Calculated properties

Calculations on SiF in P3̄m1 with r²SCAN+rVV10 yield a volume of 18.1 Å³ per atom.
With LDA, we obtain for a neutral Sb-on-Se antisite (Sb_{Se}) in SbTaS₂Se₂ in P6̄m2 (24-atom cell, from the pure elements) (remark: doubtful: it includes the strain energy of another functional's geometry) an E_form of 1.00 eV.
Calculations on CdCl2-type CoCl2 in R-3m (-2.25% biaxial strain in the (0001) plane, other dimensions held) with rev-vdW-DF2 yield a minimum optical phonon frequency ω_min at the Γ point (imaginary modes negative) of 162.5 cm⁻¹.
Calculations on LiGe2N3 in Cmc21 (gap: HSE06, wavelength: 589, thickness: 500) with an independent-particle absorption spectrum (r²SCAN, shifted to HSE06's gap) yield a calculated optical absorption edge minus bandgap of 0.70 eV, a n at 589 nm of 2.23 and a birefringence Δn at 589 nm of 0.052.
Calculations on AgAl₃ in Pm3̄m (on the lattice of CuAl3) with rev-vdW-DF2 yield a calculated E_g of 0.00 eV.
With r²SCAN+rVV10, we obtain for CaTiN₂ in Pmmn a formation enthalpy of -1.70 eV atom⁻¹.
Calculations on GaAs (dopant: Zn, doping density: 10^20.7/cm³, growth: 1000 °C at anion share 0.75) with HSE (33% exact exchange) with charged-cell correction yield an acceptor ionization energy E_A of 0.0236 eV.
With r²SCAN+D4, we obtain for NbO₂Cl in P4/nmm a calculated E_g of 1.51 eV.